Computed values

r2SCAN-L predicts that AuRh3 [Cmmm] has a ΔH_f of 0.18 eV atom⁻¹.
DFT-r2SCAN gives Ni9Mn2Zr [P4/mmm] a ΔH_f of -0.24 eV atom⁻¹.
DFT-r2SCAN predicts that SrAu2Ga5 [Immm] has a ΔH_f of -0.39 eV atom⁻¹.
DFT-PBEsol predicts that In3Rh4Y2 [P-3m1] has a ΔH_f of -0.60 eV atom⁻¹.
DFT-r2SCAN gives Al3W4Ti2C3 [C2/c] a ΔH_f of -0.35 eV atom⁻¹.
DFT-r2SCAN gives Ga5Mn2V [I4/mmm] a ΔH_f of -0.17 eV atom⁻¹.
DFT-r2SCAN predicts that Al2Co7Fe2B8 [I-4m2] has a ΔH_f of -0.29 eV atom⁻¹.
PET-OMAD-S (machine-learned potential) gives Ga4As2BiP [I-4] a ΔH_f of -0.20 eV atom⁻¹.